DFT results

Task: estimate the r²SCAN+rVV10 result for La6TeSe3S2 in C2/m.
Answer: DOS(EF) 0.58 per eV per atom

Task: estimate the r²SCAN+U+rVV10 result for Mn2NaK3Cl9 in P-3m1.
Answer: DOS(EF) 0.14 per eV per atom

Q: What does r²SCAN+rVV10 give for Y4MgTe5 in I4/m?
A: The DOS(EF) is 0.49 per eV per atom.

Task: estimate the DFT (r2SCAN) result for AlInAu6Ba2 in C2/m.
Answer: DOS(EF) 0.36 per eV per atom

Task: estimate the DFT (r2SCAN) result for ZnAu2Mg5 in Pbam.
Answer: DOS(EF) 0.29 per eV per atom

Q: What does DFT (r2SCAN) give for GaCu2Mg2 in Immm?
A: The DOS(EF) is 0.28 per eV per atom.

Q: What does DFT (r2SCAN) give for Al3ZnSc4 in R-3m?
A: The DOS(EF) is 0.43 per eV per atom.

Q: What does DFT (r2SCAN) give for Y2Pt2Ag in P4/mbm?
A: The DOS(EF) is 0.52 per eV per atom.

Task: estimate the DFT (r2SCAN) result for ZnAs in Imm2.
Answer: DOS(EF) 0.25 per eV per atom

Task: estimate the DFT (r2SCAN) result for Pd5Te2 in C2/c.
Answer: DOS(EF) 0.37 per eV per atom

Task: estimate the DFT (r2SCAN) result for Mg2Zr7 in P-31m.
Answer: DOS(EF) 0.88 per eV per atom

Task: estimate the DFT (r2SCAN) result for SnZn2Mg8 in C2/m.
Answer: DOS(EF) 0.33 per eV per atom

Task: estimate the DFT (r2SCAN) result for MoTi4Ge3 in I4/mcm.
Answer: DOS(EF) 0.50 per eV per atom

Q: What does r²SCAN+rVV10 give for SnCu2Tl3Br9 in P-3m1?
A: The DOS(EF) is 0.22 per eV per atom.

Task: estimate the DFT (r2SCAN) result for Ag8As in I4/mmm.
Answer: DOS(EF) 0.28 per eV per atom

Task: estimate the r²SCAN+rVV10 result for ZrCr2Te4 in C2/m.
Answer: DOS(EF) 0.37 per eV per atom